We ran HSE06 + SOC on hole carriers in AgGa2AsSe2 (No. 119) and found that its Seebeck coefficient at 300 K (doping 1e+18 per cm³) is 423 μV/K, its Seebeck coefficient at 300 K (doping 1e+19 per cm³) is 254 μV/K, its Seebeck coefficient at 300 K (doping 1e+20 per cm³) is 137 μV/K and its Seebeck coefficient at 300 K (doping 1e+21 per cm³) is 49 μV/K.
When an In0.125Ga0.875As0.8125P0.1875/Al0.6875Ga0.3125As0.875P0.125 heterostructure, strained to GaAs (001) is calculated with HSE06 + SOC, the electron barrier from the first layer into the second is 0.258 eV, the hole barrier from the first layer into the second is 0.389 eV, the calculated first layer's gap is 1.302 eV and the calculated second layer's gap is 1.949 eV.
We ran HSE06 + SOC on a CdS1−xTex (x = 0.25)/GaSb heterostructure, strained to GaSb (110) and found that its hole barrier from the first layer into the second is -1.356 eV, its calculated first layer's gap is 1.353 eV and its calculated second layer's gap is 0.593 eV.
When Ca5Ag2Si2 (No. 64) is calculated with DFT-r2SCAN, the nearest neighbours (Si–Si) is 2.44 Å, the nearest neighbours (Ca–Ag) is 3.12 Å and the nearest neighbours (Ca–Si) is 3.12 Å.
We ran r²SCAN+rVV10 on SrCa8As6 (No. 148) (evaluated at temperature T = 600 K) and found that its median free path (heat carriers) is 12 nm, its median speed (heat carriers) is 2.9 km/s and its median lifetime (heat carriers) is 3.2 ps.
When TaRu on InGaAs2(001) is calculated with r²SCAN with HSE06 band edges (remark: this method failed its lab check), the electron barrier is -0.02 eV and the hole barrier is 0.54 eV.
We ran DFT-r2SCAN on gamma-lithium beryllium silicate (remark: signs depend on the cell's orientation) and found that its electrons' part of the Pockels coefficient (r63) is -0.06 pm/V, its electrons' part of the Pockels coefficient (r52) is -0.06 pm/V and its electrons' part of the Pockels coefficient (r41) is -0.06 pm/V.
When Cd4STe3 (No. 160) is calculated with Stillinger-Weber (force field), the bulk modulus is 47 GPa.
We ran PET-OMat-S (machine-learned potential) on GaAl4N5 (No. 71) and found that its volume is 8.7 Å³/atom.
When Na2InPuI6 (R3) is calculated with r²SCAN+rVV10, the electron mass (in the ab plane) is 22 m_e and the electron mass (along c) is 16 m_e.
We ran r²SCAN+rVV10 on CaCdSe2 (No. 166) and found that its density is 5.32 g/cm³, its energy above competing phases is 56 meV/atom and its cohesive energy is 3.71 eV/atom.
We ran r²SCAN+rVV10 and r²SCAN on YInS2 (R3m) and found that its elastic constant (C11) is 80.2 GPa, its elastic constant (C12) is 27.2 GPa, its elastic constant (C13) is 24.8 GPa, its elastic constant (C33) is 83.6 GPa, its elastic constant (C44) is 15.0 GPa and its elastic constant (C14) is -2.0 GPa.